Crystal; Symmetry; System; Functional; κL [W/(m K)]; Isotopically pure lattice thermal conductivity [W/(m K)]; κL at 100 nm grain size [W/(m K)]; Phononic thermal diffusivity [mm²/s]; Isochoric heat capacity per unit volume [MJ/(m³ K)]; Cv-weighted anharmonic phonon linewidth as % of frequency
CaV2O(PO4)2; Pnma; at 600 K; r2SCAN+U; 1.4; 1.4; 1.4; 0.48; 3.01; 7.7